r²SCAN+rVV10 gives tetragonal Bi2HgAc (P4/nmm, No. 129) a weighted surface energy γ̄ (Wulff shape) of 0.59 J/m2, a surface area fraction of the dominant form on the equilibrium crystal shape of 35 %, an ECS flatness of 1, an elongation of the Wulff polyhedron of 1.13, a sphericity of the equilibrium crystal shape of 0.95 and an E_form (5 nm NP) of -0.490 eV/atom.